{"formula": "rutile SnO2", "case": "Sb-Ta pair (Sb(Sn)–Ta(Sn))", "xc": "HSE", "binding energy (positive if they attract) (Fermi level at the valence band's top) [eV]": -0.32, "binding energy (positive if they attract) (Fermi level at mid-gap) [eV]": -0.32, "binding energy (positive if they attract) (Fermi level at the conduction band's bottom) [eV]": -0.32, "binding energy (positive if they attract) (between neutral defects) [eV]": -0.32}
{"formula": "monoclinic ZrO2", "sg": "P2_1/c", "case": "Ca-Ta pair (Ca(Zr)–Ta(Zr))", "xc": "HSE", "remark": "the host may rearrange around Ca_Zr(0)", "binding energy (positive if they attract) (between neutral defects) [eV]": 3.26}
{"formula": "cubic BN", "case": "C-vacancy pair (C(N)–V(B))", "xc": "r²SCAN", "remark": "C_N–v_B(-3) may not be converged; C_N–v_B can rearrange into a lower defect", "binding energy (positive if they attract) (C_N(-1) + v_B(-2) → C_N–v_B(-3)) [eV]": -0.90}
{"formula": "hexagonal La2O3", "sg": "P-3m1", "case": "Si-Zr pair (Si(La)–Zr(La))", "xc": "PBE0", "remark": "the host may rearrange around Si_La–Zr_La(-2)", "binding energy (positive if they attract) (Si_La(-1) + Zr_La(-1) → Si_La–Zr_La(-2)) [eV]": 0.76}